First-principles data

| Crystal | Space group | Method | Remark | Magnetic moment [μB/formula unit] |
|---|---|---|---|---|
| AlC3NS2Cl5 | P-1, no. 2 | r²SCAN+rVV10 | - | 0.00 |
| GdNiO2 | C2/m | HSE06 | - | 0.00 |
| ScTi3O6 | P1 | r²SCAN+U | - | 0.00 |
| HgSeSO7 | Pc | HSE06+D3 | - | 0.00 |
| NaCuAl2Te4 | C2, no. 5 | r²SCAN+rVV10 | - | 0.00 |
| Cr2Ni5Rh5 | C2/m, no. 12 | r2SCAN | - | 0.05 |
| Mn5CuGa4 | P4/mmm, no. 123 | PBEsol | - | 10.94 |
| Mg2NiP2 | Pmc21, no. 26 | r²SCAN+rVV10 | - | 0.00 |
| NiCu4Be4Tl | P4/nmm | r2SCAN | the magnetic order is undecided | 0.22 |
| KNa3MnO4 | P-1 | r2SCAN | another spin order may be lower | 3.00 |
| CsK2Ho(PO4)2 | P-3m1 | r2SCAN | 4f moments left out | 0.00 |
| Cs2AuCl4 | Cmmm, no. 65 | r²SCAN+rVV10 | - | 0.00 |
| Na8Li2H(CH3)(CN2)4 | P-1, no. 2 | r²SCAN+rVV10 | - | 0.00 |
| TlPb2S2Br | C2/m, no. 12 | r²SCAN+rVV10 | - | 0.00 |
| ScAuGe | P-62m, no. 189 | r2SCAN | - | 0.00 |
| LiMg5Sn3 | Imm2, no. 44 | PBE | - | 0.00 |
| Fe2Al2Si3 | P63/mmc, no. 194 | r2SCAN | the magnetic order is undecided | 0.20 |
| EuCu2Si2 | I4/mmm, no. 139 | LDA (VWN) | other calculations of this phase find no net moment | 6.67 |
| SrPa2O6 | P3112, no. 151 | r2SCAN | - | 0.00 |
| CaAgTlIn | Pmma, no. 51 | r2SCAN | - | 0.00 |
| LiFeHfTiO6 | R3, no. 146 | HSE06 | another spin order may be lower | 5.0 |
| ZrTa2Ni3Si6 | Immm | PBE | - | 0.00 |
| Cd2ZnSe3 | Imm2 | r²SCAN+rVV10 | - | 0.00 |
| L12-ordered CoPt3 | - | PBEsol+SOC | - | 2.68 |